Computed values

BaIn2SnBr6 (R3) was studied in r2SCAN+rVV10, where its nearest-neighbour bond length d(Sn–Br) equals 2.87 Å, its nearest-neighbour bond length d(In–Br) equals 3.08 Å and its nearest-neighbour bond length d(Ba–Br) equals 3.22 Å.